When Ca2AlTaO6 in P4/mmm is calculated with DFT-PBEsol, the unit cell volume is 115.6 Å³, the number of atoms in the cell is 10 and the volume per atom is 11.56 Å³. When LiSeAsS in No. 8 is calculated with DFT-PBEsol, the unit cell volume (Z = 2) is 157.2 Å³ and the volume per atom is 19.65 Å³. We ran PBEsol+U on the barium silver titanium fluoride BaAg$_{2}$TiF$_{8}$ in No. 10 and found that its conventional cell volume (12 atoms) is 184.7 Å³. We ran PET-OMat-S (machine-learned potential) on the chromium cobalt germanide CrCoGe in No. 194 and found that its conventional cell volume is 73.00 Å³ and its number of formula units Z is 2.